## O'3-NiNaO2 (C2/m, no. 12), biaxially strained by -0.75% in the (001) plane
r²SCAN results
maximum first-shell Na–neighbour separation r_max: 2.334 Å
ε⊥ (normal to the (001) plane): 0.486 %